First-principles data

amorphous Ti-doped GeO2 (14 cation % Ti) | r2SCAN+rVV10 (remark: a learned potential made the glass; this method failed its lab check; its conductivities tend to be low) | κAF at 100 K: 0.365 W m-1 K-1 | κAF at 150 K: 0.462 W m-1 K-1 | κAF at 200 K: 0.522 W m-1 K-1 | κAF at 250 K: 0.563 W m-1 K-1 | κAF at 400 K: 0.634 W m-1 K-1 | κAF at 500 K: 0.659 W m-1 K-1
amorphous As29Se38Te33 | r2SCAN+rVV10 (remark: a learned potential made the glass; this method failed its lab check; its conductivities tend to be low) | κAF at 100 K: 0.127 W m-1 K-1 | κAF at 150 K: 0.132 W m-1 K-1 | κAF at 200 K: 0.134 W m-1 K-1 | κAF at 250 K: 0.135 W m-1 K-1 | κAF at 400 K: 0.136 W m-1 K-1 | κAF at 500 K: 0.136 W m-1 K-1
amorphous SiC9 (density 3.235 g/cm³) | r2SCAN+rVV10 (remark: a learned potential made the glass; this method failed its lab check; its conductivities tend to be low) | κAF at 100 K: 0.408 W m-1 K-1 | κAF at 150 K: 0.770 W m-1 K-1 | κAF at 200 K: 1.14 W m-1 K-1 | κAF at 250 K: 1.47 W m-1 K-1 | κAF at 400 K: 2.20 W m-1 K-1 | κAF at 500 K: 2.49 W m-1 K-1
amorphous silicon yttrium lanthanum zirconium oxide (Si0.51Y0.25La0.18Zr0.06O1.785) | r2SCAN+rVV10 (remark: a learned potential made the glass; this method failed its lab check; its conductivities tend to be low) | κAF at 600 K: 0.800 W m-1 K-1
amorphous Ge34Se66 | r2SCAN+rVV10 (remark: a learned potential made the glass; this method failed its lab check; its conductivities tend to be low) | κAF at 100 K: 0.140 W m-1 K-1 | κAF at 150 K: 0.151 W m-1 K-1 | κAF at 200 K: 0.156 W m-1 K-1 | κAF at 250 K: 0.159 W m-1 K-1 | κAF at 400 K: 0.162 W m-1 K-1 | κAF at 500 K: 0.163 W m-1 K-1
amorphous Si27.6Zr7.2Al5.2O25.2N34.8 | r2SCAN+rVV10 (remark: a learned potential made the glass; this method failed its lab check; its conductivities tend to be low) | κAF at 600 K: 1.26 W m-1 K-1
amorphous (Al0.75Y0.25)2O3 | r2SCAN+rVV10 (remark: a learned potential made the glass; this method failed its lab check; its conductivities tend to be low) | κAF at 600 K: 1.43 W m-1 K-1
amorphous silicon calcium lanthanum oxide (Si0.54Ca0.35La0.11O1.595) | r2SCAN+rVV10 (remark: a learned potential made the glass; this method failed its lab check; its conductivities tend to be low) | κAF at 600 K: 0.898 W m-1 K-1
amorphous ITO (In:Sn = 50:50) | r2SCAN+rVV10 (remark: a learned potential made the glass; this method failed its lab check; its conductivities tend to be low) | κAF at 600 K: 0.910 W m-1 K-1
amorphous hafnium yttrium titanium oxide (Hf0.74Y0.15Ti0.11O1.925) | r2SCAN+rVV10 (remark: a learned potential made the glass; this method failed its lab check; its conductivities tend to be low) | κAF at 600 K: 1.01 W m-1 K-1
amorphous Si67N33 at 2.723 g/cm³ | r2SCAN+rVV10 (remark: a learned potential made the glass; this method failed its lab check; its conductivities tend to be low) | κAF at 100 K: 0.444 W m-1 K-1 | κAF at 150 K: 0.644 W m-1 K-1 | κAF at 200 K: 0.774 W m-1 K-1 | κAF at 250 K: 0.858 W m-1 K-1 | κAF at 400 K: 0.981 W m-1 K-1 | κAF at 500 K: 1.02 W m-1 K-1
amorphous germanium bismuth silicon oxide (Ge0.6Bi0.34Si0.06O1.83) | r2SCAN+rVV10 (remark: a learned potential made the glass; this method failed its lab check; its conductivities tend to be low) | κAF at 600 K: 0.558 W m-1 K-1